According to r²SCAN+rVV10 with HSE06 band edges, Ag (111) deposited on lithiophosphate-structured Li3PO4 (110) has a Schottky barrier height for electrons of 4.82 eV. At the r²SCAN+rVV10 with HSE06 band edges level, Ta4AlC3 (0001) deposited on WS2 (0001), coincidence cell 2 (remark: this method failed a lab check: a barrier's change between two metals on one substrate) shows a Schottky barrier height for electrons of 0.702 eV and a Schottky barrier height for holes of 0.802 eV. According to r²SCAN+rVV10 with HSE06 band edges, Pd (001) deposited on orthorhombic perovskite-structured SrHfO3 (001) has a Schottky barrier height for electrons of 2.63 eV. At the r²SCAN+rVV10 with HSE06 band edges level, Ti5Si4 (100) deposited on TiO2 (110) [P42/mnm] (remark: this method failed a lab check: a barrier's change between two metals on one substrate) shows a Schottky barrier height for electrons of 0.393 eV and a Schottky barrier height for holes of 2.98 eV.